Task: estimate the r²SCAN result for RbScS2 in No. 166 (T = 300 K).
Answer: heat-carrier mean free path (median) 16 nm, median velocity of the phonons responsible for heat conduction 2.9 km/s and median lifetime of heat-carrying phonons 7.1 ps

Q: What does HSE06+D3 give for ZrTiSe2S2 in No. 10 (+0.75% biaxial strain parallel to (100))?
A: The calculated min. direct gap is 0.992 eV, the energy relative to the unstrained structure is 0.978 meV/atom and the average in-plane stress (tensile positive) is 1.115 GPa.